At the HSE06 level, CuAg2SbTe4 [I-42m] shows a computed E_gap with SO coupling of 0.00 eV.
At the r2SCAN level, Sc3InP [Pm-3m] shows an enthalpy of formation of -0.9 eV/atom.
According to PET-OMat-S (machine-learned potential), In4GaAs3Sb2 [R3m] has a volume per atom of 31 Å^3/atom.
According to HISS, HgBe3S2Se2 [Pmm2] (-0.8% biaxial strain in the (001) plane) has a computed band gap of 2.7 eV.
According to r2SCAN, Al5Sb2As3 [Cm] has an electron effective mass of 0.34 m_e.
At the r2SCAN linear response level, Mn2BaO3 [Immm] (transition: Néel) shows a linear-response MFA antiferromagnetic transition temperature T_N of 430 K.
At the r2SCAN level, La2Ga4O9 [Pbam] (remark: has imaginary modes) shows a most negative phonon frequency of -165 cm⁻¹, a frequency of the highest phonon mode of 904 cm⁻¹ and a zone-center wavenumber νLO of the highest longitudinal mode of 904 cm⁻¹.
According to r2SCAN, ZnAgLi2F8 [Cmmm] has a charge-current spin polarization Pj of 24 %.